DFT (PBEsol) gives CaBiSbO4 [C2/m, No. 12] (m/n superlattice, m = 2, n = 2) a mean separation ⟨d⟩ between bismuth and its 3 closest neighbors of 2.203 angstrom and a mean separation ⟨d⟩ between antimony and its 3 closest neighbors of 2.083 angstrom.